Computed values

Within DFT-PBEsol, PdSrSb (No. 63) is found to have a volume of the unit cell (12 atoms) of 318.8 Å³.
Within DFT-PBEsol, NiYSi (No. 62) is found to have a volume of the unit cell (12 atoms) of 198.2 Å³.
ZnMnS2 (No. 8) was studied in DFT-PBEsol, where its volume of the unit cell equals 156.2 Å³ and its number of formula units Z equals 2.
Within DFT-PBE, TiZrSe4 (No. 115) is found to have a volume of the unit cell of 139.0 Å³, a number of formula units Z of 1 and a volume per atom of 23.17 Å³.
Within DFT-r2SCAN, CuIr3La2P4 (No. 115) is found to have a volume of the unit cell of 170.9 Å³ and a number of atoms in the cell of 10.
red lead (Pb3O4) (No. 14) was studied in rVV10, where its volume of the unit cell equals 266.5 Å³ and its number of atoms in the cell equals 14.
Within PET-OMat-S+D3(BJ) (machine-learned potential), SnTiZrS6 (No. 1) is found to have a volume of the unit cell (Z = 1) of 189.5 Å³.
NaCaYF6 (P3) was studied in HISS, where its volume of the unit cell equals 109.5 Å³ and its number of formula units Z equals 1.
TiHf4C5 (No. 87) was studied in DFT-r2SCAN, where its volume of the unit cell equals 241.3 Å³, its number of atoms in the cell equals 20 and its volume per atom equals 12.06 Å³.
SnAg4Au (No. 38) was studied in MACE-MPA-0 (machine-learned potential), where its volume of the unit cell (Z = 2) equals 230.0 Å³.
Within DFT-PBE, hcp silver is found to have a volume of the unit cell of 35.58 Å³ and a number of atoms in the cell of 2.
Ti4PbO9 (No. 5) was studied in MACE-MPA-0 (machine-learned potential), where its volume of the unit cell equals 401.9 Å³ and its number of formula units Z equals 2.
TiZnMgO4 (No. 95) was studied in DFT-r2SCAN, where its volume of the unit cell (28 atoms) equals 297.9 Å³.
LaCaSi2 (No. 26) was studied in DFT-HSE06, where its volume of the unit cell (8 atoms) equals 196.9 Å³.
InAlY2N4 (No. 119) was studied in MS2, where its volume of the unit cell equals 203.9 Å³, its number of atoms in the cell equals 16 and its volume per atom equals 12.74 Å³.
Within DFT-r2SCAN, Cu2BiPrO2S2 (No. 99) is found to have a volume of the unit cell of 130.8 Å³ and a number of atoms in the cell of 8.
Within DFT (LDA), tungsten dioxide (WO2) (No. 141) is found to have a volume of the unit cell (Z = 4) of 124.8 Å³.
Within DFT-r2SCAN, RbAmO2F2 (R-3m) (remark: doubtful: the cells may be in different spin or electronic states, so their differences needn't come from the stated change) is found to have a volume of the unit cell (hexagonal axes, 18 atoms) of 313.0 Å³.
Within DFT-PBEsol, β-cristobalite silica (No. 227) is found to have a volume of the unit cell of 411.3 Å³ and a number of atoms in the cell of 24.
Rh2Li3Si2 (No. 217) was studied in DFT-r2SCAN, where its volume of the unit cell (Z = 4) equals 393.4 Å³ and its volume per atom equals 14.05 Å³.
Within r2SCAN+rVV10, ScLuN2 (No. 123) is found to have a volume of the unit cell (Z = 1) of 49.08 Å³.
Within DFT-PBEsol, chromium(III) sulfide (Cr2S3) (No. 148) is found to have a volume of the unit cell (hexagonal axes, Z = 6) of 471.8 Å³.
Rh5Co (P-3m1) was studied in DFT-PBEsol, where its volume of the unit cell equals 78.47 Å³ and its number of atoms in the cell equals 6.
RuPtAgAl (F-43m) was studied in DFT-HSE06, where its volume of the unit cell (Z = 4) equals 235.8 Å³.
Within DFT-r2SCAN, Ti2CN (No. 166) is found to have a volume of the unit cell (hexagonal axes, 12 atoms) of 117.5 Å³ and a volume per atom of 9.790 Å³.
Sc3Y2N5 (I4/mmm) was studied in DFT-PBEsol, where its volume of the unit cell equals 250.6 Å³ and its number of formula units Z equals 2.
CuIr2Ti (No. 123) was studied in PET-OMat-S (machine-learned potential), where its volume of the unit cell equals 55.97 Å³ and its number of formula units Z equals 1.
GaFeRu2 (No. 123) was studied in DFT-r2SCAN, where its volume of the unit cell equals 52.64 Å³ and its number of atoms in the cell equals 4.
TlNaCs2F6 (No. 225) was studied in DFT-HSE06, where its volume of the unit cell equals 748.4 Å³ and its number of atoms in the cell equals 40.
Within SevenNet-0 (machine-learned potential), TaNi6Ga (P4/mmm) is found to have a volume of the unit cell (8 atoms) of 94.74 Å³.
Mo4Ti3Ta (No. 47) was studied in DFT-r2SCAN, where its volume of the unit cell (8 atoms) equals 127.6 Å³.
Pt2Hf3S7Se3 (No. 156) was studied in rev-vdW-DF2, where its volume of the unit cell equals 325.3 Å³ and its number of formula units Z equals 1.